r2SCAN+rVV10 gives amorphous boron-carbon-hydrogen (10 at.% B, 58 at.% C and 32 at.% H, mass density 2.536 g cm⁻³) (remark: a learned potential made the glass; the glass is under strong stress) a constant-volume specific heat (harmonic approximation, 500 K) of 1.52 J/(g K) and a constant-volume specific heat (harmonic approximation, 600 K) of 1.77 J/(g K). r²SCAN predicts that BaCaAl4O8 [Imm2] (at 300 K) has a lattice thermal conductivity κL of an individual 100 nm crystallite along the a axis of 3.1 W/(m K), an intragrain lattice thermal conductivity along b for a grain size of 100 nm of 3.4 W/(m K) and an intragrain lattice thermal conductivity along c for a grain size of 100 nm of 3.2 W/(m K).